| Formula | Space group | Theory | Remark | Total spin moment [μB per formula unit] |
|---|---|---|---|---|
| BaGaSn2 | I4/mmm | DFT-r2SCAN | - | 0.00 |
| PuOs2Si2 | I4/mmm | DFT-r2SCAN | - | 5.52 |
| LaCo4Si4 | I4/m | DFT-PBE | - | 0.00 |
| Cs2RbRuF6 | I4/m | optB88-vdW | another spin order may be lower | 1.0 |
| Mn2CoAl | F-43m | DFT-r2SCAN | - | 8.0 |
| Ga24TaB7N32 | P1 | DFT-HSE06 | - | 0.00 |
| BiIn31Sn8S32 | R3 | HSEsol | - | 0.00 |
| La2In2Ge | Cmcm | DFT-r2SCAN | - | 0.41 |
| AgIn3As2S2 | P-4m2 | HSE06+D3 | - | 0.00 |
| PbSc2S4 | Pnma | DFT-r2SCAN | - | 0.00 |
| rocksalt aluminum nitride | - | DFT-PBEsol | - | 0.00 |
| Ca3GeO5 | P4/nmm | DFT-r2SCAN | - | 0.00 |
| CdAsO2Br | P1 | HSE06+D3 | - | 0.00 |
| Rb3NbTe4 | Cmc21 | r²SCAN+rVV10 | - | 0.00 |
| copper oxysulfate | Fddd | DFT-r2SCAN | - | 0.00 |
| mercury telluride | Pnma | r²SCAN+rVV10 | - | 0.00 |
| Y3SnBr5 | C2/m | r²SCAN+rVV10 | - | 0.00 |
| HfTiN | Pmn21 | DFT-r2SCAN | - | 0.00 |
| LiCrVF6 | P42nm | DFT-PBE | - | 6.00 |
| ZrV2CrC4 | R3m | DFT-PBEsol | another spin order may be lower | 1.01 |
| orthorhombic bismuth vanadate | - | DFT-r2SCAN | - | 0.00 |
| V6NiSn | Pm-3 | DFT-r2SCAN | - | 3.85 |
| LiPdCuAs | F-43m | DFT-r2SCAN | - | 0.00 |
| MgTa2F12 | R-3 | DFT-r2SCAN | - | 0.00 |
| ErAlGeO5 | Pbam | DFT-HSE06 | 4f moments left out | 0.00 |
| HgIn15O24 | P1 | DFT-r2SCAN | the magnetic order is undecided | 1.00 |
| V2FeB2 | P4/mbm | DFT-r2SCAN | - | 0.00 |
| MgFeRh4Zn2 | P4/mmm | DFT-r2SCAN | - | 0.00 |
| Li4FeO5 | I4/m | DFT-r2SCAN | - | 2.0 |
| Ca7AgNb8F48 | P-1 | DFT-r2SCAN | the magnetic order is undecided | 7.00 |
| CuMn2O4 | I41/a | r²SCAN+U | - | 7.0 |
| CsAgHfSe2S | Pnma | r²SCAN+rVV10 | - | 0.00 |